With r2SCAN+rVV10, we obtain for CsAuBr2F (space group I4/mmm) a volume of the conventional unit cell of 577.0 Å³, a number of atoms in the cell of 20 and a volume per atom of 28.85 Å³.
Calculations on Ga4B3N6P (space group No. 160) with PBEsol yield a conventional cell volume (hexagonal axes, 42 atoms) of 414.4 Å³ and a volume per atom of 9.867 Å³.
With r2SCAN, we obtain for LaCuAl3 (space group No. 107) a unit-cell volume (10 atoms) of 196.0 Å³ and a volume per atom of 19.60 Å³.
With PET-OMat-S (machine-learned potential), we obtain for KRb3Sr4Bi2As2 (space group No. 44) a conventional cell volume of 1071 Å³, a number of atoms in the cell of 24 and a volume per atom of 44.63 Å³.
Calculations on Cu4SiGeTe6 (space group No. 8) with HSE06 yield a conventional cell volume of 640.7 Å³ and a number of formula units Z of 2.
Calculations on Ag2MnFeF7 (space group No. 74) with PBE+U yield a cell volume V (44 atoms) of 645.0 Å³ and a volume per atom of 14.66 Å³.
With LDA, we obtain for CoAl3 (space group No. 221) a unit cell volume of 51.61 Å³, a number of atoms in the cell of 4 and a volume per atom of 12.90 Å³.
Calculations on BiSbV2O8 (space group No. 3) with r2SCAN yield a volume of the unit cell of 192.7 Å³ and a number of formula units Z of 1.
Calculations on BaLaCuTe3 (space group Cmcm) with HSEsol yield a unit cell volume (Z = 4) of 781.4 Å³.
With optPBE-vdW, we obtain for Ba5SSe4 (space group Immm) a conventional cell volume of 724.8 Å³ and a number of atoms in the cell of 20.
Calculations on lanthanum silver oxysulfide (LaAgOS) (space group No. 129) with PBEsol yield a unit-cell volume (8 atoms) of 144.1 Å³.
With r2SCAN+rVV10, we obtain for Pd4AlGa3 (space group No. 229) a unit cell volume of 228.1 Å³ and a number of formula units Z of 2.
Calculations on Fe3Ge2 (space group No. 187) with PET-OMat-S (machine-learned potential) yield a unit cell volume (Z = 1) of 68.41 Å³.
With PBEsol, we obtain for BaYLiSe3 (space group No. 11) a unit cell volume of 321.1 Å³ and a number of formula units Z of 2.
With MACE-MPA-0 (machine-learned potential), we obtain for Hf3NbTa4Ge4 (space group Amm2) a unit cell volume (24 atoms) of 435.8 Å³.
Calculations on CsInI3 (space group No. 148) with PBEsol yield a cell volume V (hexagonal axes, Z = 6) of 1306 Å³.
With HSE06, we obtain for BaTiPb2O6 (space group F-43m) a unit cell volume of 548.0 Å³ and a number of atoms in the cell of 40.
Calculations on Ac5Rh2 (space group C2/c) with r2SCAN yield a volume of the unit cell of 974.4 Å³, a number of atoms in the cell of 28 and a volume per atom of 34.80 Å³.
With MACE-MPA-0 (machine-learned potential), we obtain for PdCu3 (space group P63/mmc) a cell volume of 103.2 Å³ and a number of atoms in the cell of 8.
Calculations on L12 AlCo3 with PBEsol yield a unit cell volume of 43.86 Å³ and a number of formula units Z of 1.
With PET-MAD-S 1.6 (machine-learned potential), we obtain for Hf2Pt2AlBi (space group No. 122) a unit cell volume (Z = 4) of 507.2 Å³.
Calculations on CaCo2 (space group No. 227) with r2SCAN yield a unit cell volume (24 atoms) of 375.6 Å³.
Calculations on ZrMnCoNi (space group No. 216) with r2SCAN yield a cell volume of 232.3 Å³ and a number of atoms in the cell of 16.
Calculations on WTaPd4 (space group P4/mmm) with r2SCAN yield a conventional cell volume (6 atoms) of 92.59 Å³ and a volume per atom of 15.43 Å³.